Computed values

[hybrid DFT (HSE06)] SrBiBS4 (C2/m) (remark: relaxed again to a c axis 15% longer than its try's, with a line 92% as strong at 168 cm⁻¹): frequency of the highest-intensity Raman-active mode at the HSE06 level = 338 cm-1